trigonal ordered BiSeI0.5Cl0.5 in P3m1, #156 / rev-vdW-DF2 / volume of the unit cell (12 atoms): 385.7 Å³
orthorhombic Cs2Np2S5 in Cmce, #64 / r²SCAN+rVV10 / unit cell volume (36 atoms): 984.6 Å³ / volume per atom: 27.35 Å³
GeS2 in P63/mmc / PBE+D3(BJ) / volume of the unit cell (Z = 2): 108.1 Å³
rhombohedral Sc3Ni8Al in R3m, #160 / r2SCAN meta-GGA / cell volume V (hexagonal axes): 467.6 Å³ / number of atoms in the cell: 36
cubic K2TiRuC6 in Fm-3m, #225 / HSE06 hybrid DFT / volume of the conventional unit cell (40 atoms): 546.9 Å³
Ga2Al7As9 in P3m1 / r²SCAN+rVV10 / conventional cell volume (18 atoms): 408.2 Å³
triclinic Tc3Te4Cl in P-1, #2 / r²SCAN+rVV10 / conventional cell volume: 399.5 Å³ / number of atoms in the cell: 16
HfNbInC in P-3m1 / OFR2 / volume of the unit cell (8 atoms): 131.3 Å³
trigonal CsCuCdS2 in P3m1, #156 / r²SCAN+rVV10 / unit cell volume: 122.2 Å³ / number of formula units Z: 1
trigonal PdFe2 in P-3m1, #164 / PET-OMat-S (machine-learned potential) / unit cell volume (3 atoms): 39.99 Å³ / volume per atom: 13.33 Å³
monoclinic Nb3Mo2WC2N4 in Cm, #8 / DFT (PBEsol) / volume of the conventional unit cell (24 atoms): 249.5 Å³
Mn4C2AsCl in P-6m2 / SevenNet-0 (machine-learned potential) / cell volume (Z = 1): 89.99 Å³
monoclinic FeSbSe in P2_1/c, #14 / HSE06 hybrid DFT / unit-cell volume (Z = 4): 211.1 Å³ / volume per atom: 17.59 Å³
ilmenite-type CdSnO3 / PET-OMAD-S (machine-learned potential) / conventional cell volume (hexagonal axes, 30 atoms): 390.3 Å³
orthorhombic RbGd2CuS4 in Cmcm, #63 / r2SCAN meta-GGA / volume of the unit cell (32 atoms): 766.7 Å³
Ni3FeS4 in P-43m / r2SCAN meta-GGA / conventional cell volume (Z = 1): 136.4 Å³
orthorhombic RbOH in Pnma, #62 / PBE0 / cell volume: 212.5 Å³ / number of atoms in the cell: 12
TaNbW in Fmm2 / r2SCAN meta-GGA / unit cell volume (Z = 4): 206.4 Å³
tetragonal LiInSiSe4 in I-4, #82 / r²SCAN+rVV10 / volume of the conventional unit cell: 350.0 Å³ / number of formula units Z: 2
orthorhombic NaBiTi2O6 in Imm2, #44 / MACE-MPA-0 (machine-learned potential) / cell volume (Z = 2): 236.8 Å³
AgBeAuSiTe4 in I-4 / HSE06 hybrid DFT / unit-cell volume (Z = 2): 442.6 Å³ / volume per atom: 27.66 Å³
LaCu2BiO2Te2 in P4mm / MS-B86bl / conventional cell volume (8 atoms): 160.2 Å³
PbAl2O4 in P21/m / SevenNet-l3i5+D3(BJ) (machine-learned potential) / cell volume V (Z = 2): 163.9 Å³ / volume per atom: 11.71 Å³
tetragonal Y2TiInN in P4/mmm, #123 / r2SCAN meta-GGA / volume of the conventional unit cell: 100.2 Å³ / number of formula units Z: 1
monoclinic Nb6C5 / r2SCAN meta-GGA / conventional cell volume (22 atoms): 268.8 Å³
orthorhombic BAl3P2As2 in Cmm2, #35 / PET-MAD-S 1.6 (machine-learned potential) / conventional cell volume: 307.8 Å³ / number of atoms in the cell: 16 / volume per atom: 19.24 Å³
double perovskite Sr2AlSbO6 / DFT-LDA / unit cell volume (Z = 4): 460.4 Å³
hexagonal MgSe2 in P6_3/mmc, #194 / r²SCAN+D3(BJ) (remark: doubtful: the cell's symmetry or starting geometry may have kept it from a lower structure) / cell volume V (Z = 2): 134.5 Å³ / volume per atom: 22.42 Å³
orthorhombic Cu3PS4 in Pmn2_1, #31 / r²SCAN+rVV10 / cell volume V: 270.9 Å³ / number of atoms in the cell: 16
orthorhombic GeHf3O8 in Amm2, #38 / DFT (PBE) / unit cell volume: 575.6 Å³ / number of formula units Z: 4 / volume per atom: 11.99 Å³
orthorhombic NbWB in Fmmm, #69 / r2SCAN meta-GGA / unit cell volume (24 atoms): 309.8 Å³
triclinic TlBe2PuF8 in P-1, #2 / r²SCAN+U / cell volume (12 atoms): 175.8 Å³